Simulation summary

Q: What does HSE06 hybrid DFT give for MgO2 (Pa-3) (-4.5% biaxial strain in the (001) plane, other dimensions held) (remark: without LO-TO splitting)?
A: The highest Γ-point phonon frequency is 1033 cm-1.

Q: What does r²SCAN + spin-orbit coupling give for YBiSiO5 (Pbca)?
A: The spin-orbit-induced spin splitting in the valence band is 0.00 meV, the spin-splitting parameter α of the valence band is 0.00 eV Å, the conduction-band spin splitting Δc is 0.00 meV and the CB spin-splitting coefficient α is 0.00 eV Å.

Q: What does PET-OMat-S (machine-learned potential) give for Ba2CdB2O6 (C2/m) (+2% [010] uniaxial strain)?
A: The average volume per atom is 14.4 Å3/atom.

Task: estimate the r²SCAN with HSE06 band edges result for O vacancy in Pr2MoB2O9 (P-1) (site 2i at 0.36 0.06 0.38, in the growth that favours it most) (remark: further charges may be stable).
Answer: defect formation energy at mid-gap 1.80 eV

Q: What does DFT (PBEsol) give for Tb2BiO2 (I4/mmm)?
A: The cell parameter a is 3.848 Å, the cell length c is 13.23 Å, the crystallographic density Dx is 9.473 g/cm3, the avg. NN distance rNN is 2.477 Å and the minimum atomic pair distance r_min is 2.223 Å.
When it is measured, a = 3.9, c = 13.326 Å (ThCr2Si2 type, polycrystal, powder XRD Rietveld).

Task: estimate the r2SCAN meta-GGA result for AuAsO4 (C2/c).
Answer: valence-band separation Ev1 − Ev2 0.20 eV

Task: estimate the r2SCAN meta-GGA result for Rb3Pu(PO4)2 (C2/m).
Answer: calculated VBM–CBM gap 1.25 eV

Q: What does PET-OMAD-S (machine-learned potential) give for Hf3RuZn2 (P4/mmm)?
A: The softest optical mode frequency at q = 0 (negative if unstable) is 71.40 cm-1.

Q: What does r2SCAN meta-GGA give for Ti2RhAu (P4/mmm)?
A: The imaginary part of the dielectric constant due to interband transitions at 3 eV is 16 and the imaginary part of the dielectric constant due to interband transitions at 5 eV is 12.

Task: estimate the rVV10 result for a sheet of CuNb2Se6 (C2/m) (2 layers).
Answer: calculated VBM–CBM gap 0.00 eV

Q: What does r²SCAN with HSE06 band edges give for N_i in Mg4TiN4 (P-1) (remark: further charges may be stable)?
A: The ε(3+/2+) − Ev is 0.28 eV, the Ec − ε(3+/2+) is 2.50 eV, the ε(2+/+) − Ev is 0.91 eV, the Ec − ε(2+/+) is 1.88 eV, the ε(+/0) − Ev is 1.12 eV and the Ec − ε(+/0) is 1.67 eV.

Task: estimate the r2SCAN meta-GGA result for LaMgCu2Al (I-4m2).
Answer: La 5d projected DOS at the Fermi level (states/eV per La atom) 1.57, La 4f projected DOS at the Fermi level (states/eV per La atom) 0.14, Cu 3d projected DOS at the Fermi level (states/eV per Cu atom) 0.14 and Al 3p projected DOS at the Fermi level (states/eV per Al atom) 1.30

Q: What does r2SCAN meta-GGA give for Y4Au3Ga (Pmm2)?
A: The bare plasma frequency ωpl is 2.94 eV, the r.m.s. Fermi speed is 3.38 ×10⁵ m/s, the λ × ρ0 is 21.3 ×10⁻¹⁶ Ω m², the lowest plasma frequency ωp is 1.63 eV, the maximum plasma frequency is 4.14 eV and the figure of merit ρλ along the optimal transport axis is 11.1 ×10⁻¹⁶ Ω m².

Task: estimate the r2SCAN meta-GGA result for Sc8Ru2Ag (Imm2) (remark: metallic, and in good metals electrons carry most of the heat).
Answer: Pugh ratio (K/G) 3.33, longitudinal sound velocity 4.89 km/s, S-wave velocity VS 2.26 km/s, mean sound speed 2.55 km/s, Debye temp. 276 K and minimum phonon thermal conductivity 0.69 W/mK

Task: estimate the r²SCAN+rVV10 with HSE06 band edges result for a bilayer with PtTeS on top of SnS2 (remark: this method failed a lab check: barrier for holes).
Answer: valence band offset of SnS2 with respect to PtTeS -0.926 eV

Q: What does r²SCAN+U give for RbMn3AlO8 (Cm)?
A: The effective hole mass parallel to b is 8.7 mₑ, the hole effective mass mh* at 4° from the (001) normal is 20 mₑ and the effective mass of holes at 4° to the a-axis is 30 mₑ.